Computed values

r2SCAN gives Ca$_{7}$Si$_{3}$O in Cmcm, #63 (remark: the magnetic order is undecided) a magnetic moment of 0.00 μB/formula unit.
r2SCAN predicts that Sr2MnO4 in I4/mmm (remark: not the ground state) has a magnetic moment of 3.00 μB/formula unit.
r2SCAN predicts that RuCo$_{2}$Ni$_{2}$ in R-3m, #166 (remark: another spin order may be lower) has a magnetic moment of 5.20 μB/formula unit.
PBE gives CsSnBi in Pnma a magnetic moment of 0.00 μB/formula unit.